Computed values

We ran r2SCAN+rVV10 on the monoclinic La6SiSe3S2 (100) surface (#12) (La2SeS termination above La2SiSe) and found that its outer atoms move out from slab middle (Se) is 0.16 Å and its outer atoms move out from slab middle (S) is 0.04 Å. When monoclinic In3Pd2Ba2 (#12) is calculated with r2SCAN, the plasma frequency is 3.39 eV, the rms Fermi velocity is 4.69 ×10⁵ m/s, the resistivity times mean free path is 22.3 ×10⁻¹⁶ Ω m², the lowest plasma frequency is 2.75 eV, the highest plasma frequency is 4.06 eV and the resistivity times mean free path along best axis is 16.6 ×10⁻¹⁶ Ω m². We ran r2SCAN+rVV10 on Pm-3m NiAl(110) on Amm2 BaTiO3(010) and found that its shortest distance across is 1.81 Å and its interface dipole is 1.25 eV. When rhombohedral AgPd2NiSc4 (#166) is calculated with r2SCAN, the field gradient Vzz (Ni) is 1.47 ×10²¹ V/m², the field gradient's asymmetry (Ni) is 0.00, the quadrupole coupling size (Ni) is 5.76 MHz, the highest NQR line (Ni) is 2.88 MHz, the field gradient Vzz (Pd) is -0.24 ×10²¹ V/m² and the field gradient's asymmetry (Pd) is 0.00. When Cu3SnSe3S (Cm) is calculated with r2SCAN, the reflectance (450 nm) is 22 %, the reflectance (550 nm) is 22 %, the reflectance (633 nm) is 23 % and the reflectance (650 nm) is 23 %. We ran r2SCAN on the 6H-SiC(0001)–Re3B interface and found that its interface energy is 2.63 J/m². When Ruddlesden-Popper TiSr2O4 is calculated with an optimally tuned hybrid (PBE-based, with a spin-orbit correction), the calculated excess of the least direct gap over the band gap, by the optimally tuned hybrid is 0.16 eV. We ran PBEsol on monoclinic Ga3InP2As2 (#8) and found that its calculated band gap is 0.7 eV. When holes in GaGeAsSe (P3m1) is calculated with r2SCAN + spin-orbit coupling (remark: The undoped crystal's own electrons and holes change the coefficient by 10 μV/K or more up to 10¹⁸ per cm³ at 900 K, and the second set's often at heavier doping and lower temperature too. Those values hang on the gap, and on giving electrons and holes the same relaxation time. r2SCAN usually makes a gap too narrow. HSE06 gives these bands a gap of 1.10 eV), the Seebeck coefficient at 600 K (doping 1e+18 per cm³) is 489 μV/K, the Seebeck coefficient at 600 K (doping 1e+19 per cm³) is 295 μV/K and the Seebeck coefficient at 600 K (doping 1e+20 per cm³) is 124 μV/K. We ran LDA on the (100) surface of YSc4N5 (I4/m) (7.2 Å film) (remark: doubtful: it includes the strain energy of another functional's geometry) and found that its surface energy is 1.9 J/m2. We ran r2SCAN on alpha-USrO4 and found that its rms displacement along one axis at 298 K (Sr) is 0.073 Å, its rms displacement along one axis at 298 K (U) is 0.059 Å and its rms displacement along one axis at 298 K (O) is 0.081 Å. When Sn-119 Moessbauer spectrometry of orthorhombic SnMg5Sc6 (#65) is calculated with r2SCAN, the isomer shift against CaSnO3 or SnO2 (Sn) is 1.76 mm/s, the quadrupole splitting (Sn) is -0.11 mm/s, the field gradient Vzz (Sn) is 1.32 ×10²¹ V/m² and the field gradient's asymmetry (Sn) is 0.26. When I41/amd Sn(101) on P63/mmc Hf2S(0001) is calculated with r2SCAN+rVV10, the work of separation is 3.16 J/m², the shortest distance across is 3.02 Å and the contact potential is -0.418 eV. We ran PBEsol on monoclinic CdZnRh4Mg6Si4 (#8) and found that its energy of formation is -0.5 eV/atom. When hexagonal Al2GaN3 (#186) ((0001) plane strained biaxially by +1%) is calculated with SCAN+rVV10, the energy relative to the unstrained cell is 3.041 meV/atom and the mean in-plane stress, positive in tension is 4.609 GPa. We ran r2SCAN+rVV10 on Bi(0001) on ZnWO4(010) (wolframite structure) (remark: this method failed a lab check: a work of adhesion's change between two substrates) and found that its work of separation is 0.33 J/m², its work of adhesion (at most twice the metal's surface energy) is 0.33 J/m² and its contact angle is 87 degrees. We ran r2SCAN+rVV10 on amorphous aluminum silicon oxynitride (Al0.5Si0.5O1.572N0.118) (remark: a learned potential made the glass; this method failed its lab check; its conductivities tend to be low) and found that its Allen-Feldman thermal conductivity at 300 K is 1.11 W/(m K) and its thermal diffusivity at 300 K is 0.538 mm²/s. We ran r2SCAN on Sc2CoAl3 (P63/mmc) and found that its elastic constant (C11) is 214 GPa, its elastic constant (C12) is 53.6 GPa, its elastic constant (C13) is 53.8 GPa, its elastic constant (C33) is 227 GPa and its elastic constant (C44) is 96.9 GPa. We ran r2SCAN on cubic Mg2CaSr (#225) and found that its energy of formation is -0.1 eV/atom. We ran r2SCAN on hexagonal IrZr6P2 (#189) and found that its electrons per atom (filled shells, Zr 4d) is 3.1, its band centre from the Fermi level (filled shells, Zr 4d) is -1.95 eV, its electrons per atom (filled shells, Ir 5d) is 7.8, its band centre from the Fermi level (filled shells, Ir 5d) is -3.51 eV, its electrons per atom (filled shells, P 3p) is 3.8 and its band centre from the Fermi level (filled shells, P 3p) is -3.84 eV. When triclinic C6H11I3N2 (#2) is calculated with r2SCAN+rVV10, the hole mass (at 6° from b) is 1.4 m_e, the hole mass (at 6° from the normal to the bc plane) is 14 m_e and the hole mass (at 13° from the normal to the ab plane) is 40 m_e. We ran MACE-MPA-0 (machine-learned potential) on Sc3Zn (Pm-3m) (remark: without LO-TO splitting) and found that its top optical phonon is 211 cm-1. When Ag2InAlTe4 (I-4) is calculated with r2SCAN+rVV10, the elastic constant (C11) is 60.4 GPa, the elastic constant (C12) is 40.1 GPa, the elastic constant (C13) is 41.2 GPa, the elastic constant (C33) is 57.3 GPa, the elastic constant (C44) is 20.8 GPa and the elastic constant (C66) is 21.0 GPa. When BiMgTeO6 (P-31c) is calculated with r2SCAN (remark: has imaginary modes; may be too low, without LO-TO splitting), the highest phonon frequency is 699 cm-1.